| formula | symmetry | functional | result |
|---|---|---|---|
| Ag1 Bi1 In4 S8 | R3m | r2SCAN | Bader volume averaged over Ag sites 23.2 Å^3; Bader volume averaged over Bi sites 21.3 Å^3; Bader volume averaged over In sites 16.6 Å^3; Bader volume averaged over S sites 28.1 Å^3 |
| Al1 In2 | C2/c | r2SCAN | Bader volume averaged over In sites 25.9 Å^3; Bader volume averaged over Al sites 18.2 Å^3 |
| α-NbO2 | I41/a | r2SCAN | Bader volume averaged over O sites 12.5 Å^3 |
| Pt7 Si2 Zn1 | I4/mmm | r2SCAN | Bader volume averaged over Pt sites 18.2 Å^3; Bader volume averaged over Zn sites 10.2 Å^3; Bader volume averaged over Si sites 7.2 Å^3 |